{"compound": "Ba3MgZn7", "space_group": "Cmcm", "method": "r2SCAN", "energy above hull [meV/atom]": 34, "cohesive energy [eV/atom]": 1.84, "states at Fermi level [per eV per atom]": 0.80, "unenhanced Sommerfeld coefficient [mJ/(mol K²)]": 20.6, "density [g/cm³]": 4.92}
{"compound": "Y6CuZn5 intermetallic", "space_group": "Cmmm", "method": "r2SCAN", "energy above hull [meV/atom]": 8, "cohesive energy [eV/atom]": 3.35, "states at Fermi level [per eV per atom]": 0.84, "unenhanced Sommerfeld coefficient [mJ/(mol K²)]": 23.6, "density [g/cm³]": 5.72}
{"compound": "HfNiPd2 intermetallic", "space_group": "P4/mmm", "method": "r2SCAN", "energy above hull [meV/atom]": 62, "cohesive energy [eV/atom]": 5.50, "states at Fermi level [per eV per atom]": 0.13, "unenhanced Sommerfeld coefficient [mJ/(mol K²)]": 1.24, "density [g/cm³]": 12.63, "formation energy with spin-orbit coupling [eV/atom]": -0.695}
{"compound": "Ba2ScAg3Sb4 (barium scandium silver antimonide)", "space_group": "P-4m2", "method": "r2SCAN+rVV10", "energy above hull [meV/atom]": 94, "cohesive energy [eV/atom]": 3.64, "states at Fermi level [per eV per atom]": 0.45, "unenhanced Sommerfeld coefficient [mJ/(mol K²)]": 10.5, "density [g/cm³]": 6.77, "formation energy with spin-orbit coupling [eV/atom]": -0.701}
{"compound": "Ca2Pd4Ga3Si", "space_group": "P-4m2", "method": "r2SCAN", "energy above hull [meV/atom]": 41, "cohesive energy [eV/atom]": 4.12, "states at Fermi level [per eV per atom]": 0.51, "unenhanced Sommerfeld coefficient [mJ/(mol K²)]": 12.1, "density [g/cm³]": 6.69}
{"compound": "MgSiAsP", "space_group": "I2_12_12_1", "method": "r2SCAN", "vibrational entropy (50 K) [J/(mol K)]": 8.0, "vibrational entropy (100 K) [J/(mol K)]": 27.6, "vibrational entropy (200 K) [J/(mol K)]": 68.0, "vibrational entropy (298 K) [J/(mol K)]": 100.0, "vibrational entropy (600 K) [J/(mol K)]": 164.0, "vibrational entropy (1000 K) [J/(mol K)]": 213.6}
{"compound": "Pd4Pt3In", "space_group": "C2/m", "method": "r2SCAN", "energy above hull [meV/atom]": 30, "cohesive energy [eV/atom]": 4.72, "states at Fermi level [per eV per atom]": 1.10, "unenhanced Sommerfeld coefficient [mJ/(mol K²)]": 20.72, "density [g/cm³]": 15.03, "formation energy with spin-orbit coupling [eV/atom]": -0.239}
{"compound": "Ag3SiO4", "space_group": "R3c", "method": "r2SCAN, harmonic", "ratio of the lowest phonon gap's upper edge to its lower (1 if there is no gap) by r2SCAN": 1.15, "zero-point energy by r2SCAN [meV per atom]": 58.2, "vibrational entropy at 298 K by r2SCAN [J/(mol K)]": 223.2}
{"compound": "MnB (manganese monoboride)", "space_group": "Cmcm", "system": "under biaxial strain of -0.8% in the (010) plane", "method": "PBEsol+DMFT", "electronic heat capacity coefficient γ [mJ/(mol K²)]": 16.614, "measured": "unstrained MnB (Pnma): Sommerfeld coefficient = 5.48 mJ/(mol K²)"}
{"compound": "amorphous Ta75P25", "method": "r2SCAN", "remark": "a learned potential made the glass", "states at Fermi level [per eV per atom]": 0.54, "bare Sommerfeld coefficient [×10⁻⁴ k_B/K per atom]": 1.6}
{"compound": "CaCoIn5 intermetallic", "space_group": "P4/mmm", "method": "r2SCAN", "energy above hull [meV/atom]": 31, "cohesive energy [eV/atom]": 2.92, "states at Fermi level [per eV per atom]": 0.35, "unenhanced Sommerfeld coefficient [mJ/(mol K²)]": 5.74, "density [g/cm³]": 7.08}
{"compound": "Gd3SiI3", "space_group": "I4_132", "method": "r2SCAN+rVV10", "energy above hull [meV/atom]": 0.0, "cohesive energy [eV/atom]": 4.46, "states at Fermi level [per eV per atom]": 0.35, "unenhanced Sommerfeld coefficient [mJ/(mol K²)]": 5.81, "density [g/cm³]": 6.58, "formation energy with spin-orbit coupling [eV/atom]": -1.302}
{"compound": "delta′-NbN", "space_group": "P63/mmc", "system": "at 10 GPa", "method": "r2SCAN", "entropy at 298.15 K [J/(mol K)]": 29.14, "measured": "NbN (phase not stated) at ambient pressure: standard entropy = 34.5 J/(mol K) (298 K)"}
{"compound": "ordered MgTe0.2Se0.8", "space_group": "P3m1", "method": "r2SCAN+rVV10", "vibrational entropy (50 K) [J/(mol K)]": 9.8, "vibrational entropy (100 K) [J/(mol K)]": 24.8, "vibrational entropy (200 K) [J/(mol K)]": 49.8, "vibrational entropy (298 K) [J/(mol K)]": 67.4, "vibrational entropy (600 K) [J/(mol K)]": 100.8, "vibrational entropy (1000 K) [J/(mol K)]": 126.0}
{"compound": "behierite (BTaO4)", "method": "PBEsol", "lowest optical phonon at the zone centre (negative if imaginary) [cm⁻¹]": 152.7, "mean linear thermal expansion coefficient at 300 K [10⁻⁶/K]": 2.846, "thermal expansion coefficient across the c axis at 300 K [10⁻⁶/K]": 2.837, "thermal expansion coefficient along the c axis at 300 K [10⁻⁶/K]": 2.865, "mean Grüneisen parameter at 300 K": 0.876, "heat capacity at constant pressure at 300 K [J/(mol K)]": 90.18}
{"compound": "HfGeO4", "space_group": "Pmmm", "method": "r2SCAN", "lowest optical phonon at the zone centre (negative if imaginary) [cm⁻¹]": 57.84, "mean linear thermal expansion coefficient at 300 K [10⁻⁶/K]": 4.088, "mean Grüneisen parameter at 300 K": 1.005, "heat capacity at constant pressure at 300 K [J/(mol K)]": 111.60, "entropy at 298.15 K [J/(mol K)]": 109.80}
{"compound": "RbK2TlI4", "space_group": "P2/m", "method": "r2SCAN+rVV10", "vibrational entropy (50 K) [J/(mol K)]": 124.0, "vibrational entropy (100 K) [J/(mol K)]": 238.4, "vibrational entropy (200 K) [J/(mol K)]": 370.4, "vibrational entropy (298 K) [J/(mol K)]": 448.8, "vibrational entropy (600 K) [J/(mol K)]": 587.2, "vibrational entropy (1000 K) [J/(mol K)]": 688.8}
{"compound": "YPtAl2", "space_group": "Pnma", "method": "r2SCAN", "energy above hull [meV/atom]": 34, "cohesive energy [eV/atom]": 5.29, "states at Fermi level [per eV per atom]": 0.26, "unenhanced Sommerfeld coefficient [mJ/(mol K²)]": 2.48, "density [g/cm³]": 7.39, "formation energy with spin-orbit coupling [eV/atom]": -1.042}
{"compound": "Hf2CuZn intermetallic", "space_group": "Amm2", "method": "r2SCAN", "energy above hull [meV/atom]": 59, "cohesive energy [eV/atom]": 4.68, "states at Fermi level [per eV per atom]": 0.88, "unenhanced Sommerfeld coefficient [mJ/(mol K²)]": 8.28, "density [g/cm³]": 11.53, "formation energy with spin-orbit coupling [eV/atom]": -0.160}
{"compound": "Sc3CBi", "space_group": "Pm-3m", "method": "r2SCAN, harmonic", "ratio of the lowest phonon gap's upper edge to its lower (1 if there is no gap) by r2SCAN": 1.42, "zero-point energy by r2SCAN [meV per atom]": 42.3, "vibrational entropy at 298 K by r2SCAN [J/(mol K)]": 146.0}
{"compound": "PdPt2Cu9", "space_group": "P4/mmm", "method": "r2SCAN", "energy above hull [meV/atom]": 2, "cohesive energy [eV/atom]": 4.35, "states at Fermi level [per eV per atom]": 0.38, "unenhanced Sommerfeld coefficient [mJ/(mol K²)]": 10.8, "density [g/cm³]": 11.86, "formation energy with spin-orbit coupling [eV/atom]": -0.131}
{"compound": "beta-calcium tetraborate (CaB4O7)", "method": "r2SCAN", "isochoric heat capacity (50 K) [J/(mol K)]": 11, "isochoric heat capacity (100 K) [J/(mol K)]": 40, "isochoric heat capacity (200 K) [J/(mol K)]": 98, "isochoric heat capacity (298 K) [J/(mol K)]": 150, "isochoric heat capacity (600 K) [J/(mol K)]": 238, "isochoric heat capacity (1000 K) [J/(mol K)]": 274, "measured": "CaB4O7 (P21/c): heat capacity = 157.9 J/(mol K) (298 K)"}
{"compound": "Mo5Ge3 (molybdenum germanide)", "space_group": "I4/mcm", "method": "r2SCAN, harmonic", "ratio of the lowest phonon gap's upper edge to its lower (1 if there is no gap) by r2SCAN": 1, "zero-point energy by r2SCAN [meV per atom]": 34.3, "vibrational entropy at 298 K by r2SCAN [J/(mol K)]": 242.4}
{"compound": "MgSc2In", "space_group": "Fm-3m", "method": "r2SCAN", "lowest optical phonon at the zone centre (negative if imaginary) [cm⁻¹]": 157.7, "mean linear thermal expansion coefficient at 300 K [10⁻⁶/K]": 12.62, "mean Grüneisen parameter at 300 K": 1.385, "heat capacity at constant pressure at 300 K [J/(mol K)]": 97.44, "entropy at 298.15 K [J/(mol K)]": 136.64}